## tetragonal Co$_4$Pd$_3$ (I4/mmm)
r2SCAN meta-GGA results
plasma frequency: 6.45 eV
rms Fermi velocity: 5.11 ×10⁵ m/s
resistivity times mean free path: 7.56 ×10⁻¹⁶ Ω m²
lowest plasma frequency: 5.54 eV
highest plasma frequency: 6.86 eV
resistivity times mean free path along best axis: 6.28 ×10⁻¹⁶ Ω m²

## cubic BaScO$_3$ (Pm$\bar{3}$m)
r2SCAN meta-GGA results
plasma frequency: 2.56 eV
rms Fermi velocity: 2.27 ×10⁵ m/s
resistivity times mean free path: 18.5 ×10⁻¹⁶ Ω m²
spin polarisation of current: -100 %

## orthorhombic LaPd$_4$Cu (Cmmm)
r2SCAN meta-GGA results
plasma frequency: 3.71 eV
rms Fermi velocity: 4.58 ×10⁵ m/s
resistivity times mean free path: 18.9 ×10⁻¹⁶ Ω m²
lowest plasma frequency: 3.23 eV
highest plasma frequency: 4.04 eV
resistivity times mean free path along best axis: 16.2 ×10⁻¹⁶ Ω m²

## hexagonal Ti$_6$PdGe$_2$ (P$\bar{6}$2m)
r2SCAN meta-GGA results
plasma frequency: 1.62 eV
rms Fermi velocity: 1.74 ×10⁵ m/s
resistivity times mean free path: 35.8 ×10⁻¹⁶ Ω m²
lowest plasma frequency: 1.27 eV
highest plasma frequency: 2.16 eV
resistivity times mean free path along best axis: 21.4 ×10⁻¹⁶ Ω m²

## cubic ThAu$_2$Hg (Fm$\bar{3}$m)
r2SCAN meta-GGA results
plasma frequency: 6.15 eV
rms Fermi velocity: 8.00 ×10⁵ m/s
resistivity times mean free path: 10.9 ×10⁻¹⁶ Ω m²

## tetragonal Rh$_2$InGa$_2$ (P4/mbm)
r2SCAN meta-GGA results
plasma frequency: 4.90 eV
rms Fermi velocity: 7.71 ×10⁵ m/s
resistivity times mean free path: 16.6 ×10⁻¹⁶ Ω m²
lowest plasma frequency: 3.76 eV
highest plasma frequency: 5.38 eV
resistivity times mean free path along best axis: 14.2 ×10⁻¹⁶ Ω m²

## cubic Ti$_2$MoIr (Fm$\bar{3}$m)
r2SCAN meta-GGA results
plasma frequency: 5.64 eV
rms Fermi velocity: 4.16 ×10⁵ m/s
resistivity times mean free path: 7.75 ×10⁻¹⁶ Ω m²

## half-Heusler MnPtSb
r2SCAN meta-GGA results
plasma frequency: 5.31 eV
rms Fermi velocity: 8.43 ×10⁵ m/s
resistivity times mean free path: 15.2 ×10⁻¹⁶ Ω m²
spin polarisation of current: 76 %

## tetragonal DySe$_2$ (P4/nmm)
r2SCAN meta-GGA results
plasma frequency: 5.47 eV
rms Fermi velocity: 14.0 ×10⁵ m/s
resistivity times mean free path: 23.1 ×10⁻¹⁶ Ω m²
lowest plasma frequency: 0.26 eV
highest plasma frequency: 6.69 eV
resistivity times mean free path along best axis: 15.4 ×10⁻¹⁶ Ω m²

## AuSb4 (P21/c)
r²SCAN+rVV10 results
plasma frequency: 3.72 eV
rms Fermi velocity: 6.53 ×10⁵ m/s
resistivity times mean free path: 25.3 ×10⁻¹⁶ Ω m²
lowest plasma frequency: 3.60 eV
highest plasma frequency: 3.80 eV
resistivity times mean free path along best axis: 23.6 ×10⁻¹⁶ Ω m²

## cubic TiCoCuGa (F$\bar{4}$3m)
r2SCAN meta-GGA results
plasma frequency: 2.00 eV
rms Fermi velocity: 2.36 ×10⁵ m/s
resistivity times mean free path: 31.7 ×10⁻¹⁶ Ω m²

## hexagonal Sc$_6$PtBi$_2$ (P$\bar{6}$2m)
r2SCAN meta-GGA results
plasma frequency: 2.13 eV
rms Fermi velocity: 2.47 ×10⁵ m/s
resistivity times mean free path: 28.2 ×10⁻¹⁶ Ω m²
lowest plasma frequency: 1.49 eV
highest plasma frequency: 3.02 eV
resistivity times mean free path along best axis: 14.4 ×10⁻¹⁶ Ω m²

## cubic Fe$_{15}$Co (Pm$\bar{3}$m)
r2SCAN meta-GGA results
plasma frequency: 6.24 eV
rms Fermi velocity: 4.91 ×10⁵ m/s
resistivity times mean free path: 8.18 ×10⁻¹⁶ Ω m²
spin polarisation of current: 50 %

## rhombohedral Ti$_3$Nb$_3$Au$_2$ (R32)
r2SCAN meta-GGA results
plasma frequency: 2.31 eV
rms Fermi velocity: 2.55 ×10⁵ m/s
resistivity times mean free path: 27.1 ×10⁻¹⁶ Ω m²
lowest plasma frequency: 2.27 eV
highest plasma frequency: 2.33 eV
resistivity times mean free path along best axis: 27.1 ×10⁻¹⁶ Ω m²

## monoclinic Nb$_4$Mo$_2$Ge$_3$C$_3$ (C2/c)
r2SCAN meta-GGA results
plasma frequency: 3.50 eV
rms Fermi velocity: 3.55 ×10⁵ m/s
resistivity times mean free path: 15.3 ×10⁻¹⁶ Ω m²
lowest plasma frequency: 3.36 eV
highest plasma frequency: 3.66 eV
resistivity times mean free path along best axis: 14.1 ×10⁻¹⁶ Ω m²

## La3PdAu3 (Imm2)
r2SCAN meta-GGA results
plasma frequency: 3.37 eV
rms Fermi velocity: 3.91 ×10⁵ m/s
resistivity times mean free path: 18.2 ×10⁻¹⁶ Ω m²
lowest plasma frequency: 2.85 eV
highest plasma frequency: 3.78 eV
resistivity times mean free path along best axis: 14.5 ×10⁻¹⁶ Ω m²

## monoclinic FeCo$_2$ (C2/m)
r2SCAN meta-GGA results
plasma frequency: 6.89 eV
rms Fermi velocity: 5.52 ×10⁵ m/s
resistivity times mean free path: 7.61 ×10⁻¹⁶ Ω m²
lowest plasma frequency: 6.75 eV
highest plasma frequency: 6.99 eV
resistivity times mean free path along best axis: 6.80 ×10⁻¹⁶ Ω m²

## Ni2Pd5Pt2 (C2/m)
r2SCAN meta-GGA results
plasma frequency: 4.52 eV
rms Fermi velocity: 3.17 ×10⁵ m/s
resistivity times mean free path: 9.87 ×10⁻¹⁶ Ω m²
lowest plasma frequency: 4.10 eV
highest plasma frequency: 4.96 eV
resistivity times mean free path along best axis: 8.90 ×10⁻¹⁶ Ω m²

## Sr3Nb2MoO9 (P-3m1)
r²SCAN+U results
plasma frequency: 2.43 eV
rms Fermi velocity: 4.51 ×10⁵ m/s
resistivity times mean free path: 39.8 ×10⁻¹⁶ Ω m²
lowest plasma frequency: 2.09 eV
highest plasma frequency: 2.58 eV
resistivity times mean free path along best axis: 36.4 ×10⁻¹⁶ Ω m²

## tetragonal Ta₄WGeB₂ (I4/mcm, no. 140)
r2SCAN meta-GGA results
plasma frequency: 3.39 eV
rms Fermi velocity: 5.19 ×10⁵ m/s
resistivity times mean free path: 24.3 ×10⁻¹⁶ Ω m²
lowest plasma frequency: 3.34 eV
highest plasma frequency: 3.49 eV
resistivity times mean free path along best axis: 23.6 ×10⁻¹⁶ Ω m²

## hexagonal Ni$_3$Zn$_4$ (P6$_3$/m)
r2SCAN meta-GGA results
plasma frequency: 4.94 eV
rms Fermi velocity: 4.82 ×10⁵ m/s
resistivity times mean free path: 10.1 ×10⁻¹⁶ Ω m²
lowest plasma frequency: 4.49 eV
highest plasma frequency: 5.74 eV
resistivity times mean free path along best axis: 8.04 ×10⁻¹⁶ Ω m²

## tetragonal NpOsPN (P4/nmm)
r2SCAN meta-GGA results
plasma frequency: 2.70 eV
rms Fermi velocity: 2.81 ×10⁵ m/s
resistivity times mean free path: 21.7 ×10⁻¹⁶ Ω m²
lowest plasma frequency: 1.71 eV
highest plasma frequency: 3.08 eV
resistivity times mean free path along best axis: 18.3 ×10⁻¹⁶ Ω m²

## orthorhombic LaNi$_2$Au$_3$ (Imm2)
r2SCAN meta-GGA results
plasma frequency: 2.03 eV
rms Fermi velocity: 3.36 ×10⁵ m/s
resistivity times mean free path: 42.5 ×10⁻¹⁶ Ω m²
lowest plasma frequency: 1.79 eV
highest plasma frequency: 2.18 eV
resistivity times mean free path along best axis: 37.6 ×10⁻¹⁶ Ω m²

## orthorhombic SmPtAl (Pnma)
r2SCAN meta-GGA results
plasma frequency: 3.30 eV
rms Fermi velocity: 3.84 ×10⁵ m/s
resistivity times mean free path: 19.9 ×10⁻¹⁶ Ω m²
lowest plasma frequency: 2.66 eV
highest plasma frequency: 3.64 eV
resistivity times mean free path along best axis: 17.8 ×10⁻¹⁶ Ω m²

## hexagonal Y$_6$Ir$_5$Al$_7$ (P6$_3$/mcm)
r2SCAN meta-GGA results
plasma frequency: 1.67 eV
rms Fermi velocity: 2.13 ×10⁵ m/s
resistivity times mean free path: 40.5 ×10⁻¹⁶ Ω m²
lowest plasma frequency: 1.52 eV
highest plasma frequency: 1.95 eV
resistivity times mean free path along best axis: 30.8 ×10⁻¹⁶ Ω m²

## tetragonal SrAgIn$_6$ (P4/mmm)
r2SCAN meta-GGA results
plasma frequency: 4.76 eV
rms Fermi velocity: 9.29 ×10⁵ m/s
resistivity times mean free path: 21.2 ×10⁻¹⁶ Ω m²
lowest plasma frequency: 3.69 eV
highest plasma frequency: 5.21 eV
resistivity times mean free path along best axis: 18.3 ×10⁻¹⁶ Ω m²

## monoclinic Y$_3$Au$_4$Al$_2$ (C2/m)
r2SCAN meta-GGA results
plasma frequency: 3.95 eV
rms Fermi velocity: 5.36 ×10⁵ m/s
resistivity times mean free path: 17.9 ×10⁻¹⁶ Ω m²
lowest plasma frequency: 3.03 eV
highest plasma frequency: 4.56 eV
resistivity times mean free path along best axis: 14.3 ×10⁻¹⁶ Ω m²

## monoclinic MnCu$_6$Zn$_2$ (C2/m)
r2SCAN meta-GGA results
plasma frequency: 5.50 eV
rms Fermi velocity: 6.96 ×10⁵ m/s
resistivity times mean free path: 12.1 ×10⁻¹⁶ Ω m²
lowest plasma frequency: 4.33 eV
highest plasma frequency: 6.47 eV
resistivity times mean free path along best axis: 9.41 ×10⁻¹⁶ Ω m²

## tetragonal TlBa$_5$I$_4$ (I4/m)
r²SCAN+rVV10 results
plasma frequency: 1.80 eV
rms Fermi velocity: 4.07 ×10⁵ m/s
resistivity times mean free path: 63.0 ×10⁻¹⁶ Ω m²
lowest plasma frequency: 1.63 eV
highest plasma frequency: 2.10 eV
resistivity times mean free path along best axis: 48.6 ×10⁻¹⁶ Ω m²

## orthorhombic La$_5$ScIn$_6$ (Immm)
r2SCAN meta-GGA results
plasma frequency: 2.58 eV
rms Fermi velocity: 3.93 ×10⁵ m/s
resistivity times mean free path: 33.7 ×10⁻¹⁶ Ω m²
lowest plasma frequency: 2.21 eV
highest plasma frequency: 2.99 eV
resistivity times mean free path along best axis: 25.5 ×10⁻¹⁶ Ω m²

## Ba3BiRu2O9 (P-3m1)
r2SCAN meta-GGA results
plasma frequency: 1.62 eV
rms Fermi velocity: 2.77 ×10⁵ m/s
resistivity times mean free path: 52.0 ×10⁻¹⁶ Ω m²
lowest plasma frequency: 0.04 eV
highest plasma frequency: 1.99 eV
resistivity times mean free path along best axis: 34.6 ×10⁻¹⁶ Ω m²

## orthorhombic Mg$_2$Au$_9$Zn$_3$ (C222)
r2SCAN meta-GGA results
plasma frequency: 6.19 eV
rms Fermi velocity: 9.54 ×10⁵ m/s
resistivity times mean free path: 13.0 ×10⁻¹⁶ Ω m²
lowest plasma frequency: 5.76 eV
highest plasma frequency: 6.55 eV
resistivity times mean free path along best axis: 11.4 ×10⁻¹⁶ Ω m²